With r²SCANh, we obtain for Li3Ta2NbO9 (space group Cmmm, No. 65) a cell volume V (Z = 2) of 362.0 Å³.
With SevenNet-0+D3(BJ) (machine-learned potential), we obtain for Sc2GaN3 (space group Immm, No. 71) a cell volume V (12 atoms) of 128.1 Å³ and a volume per atom of 10.68 Å³.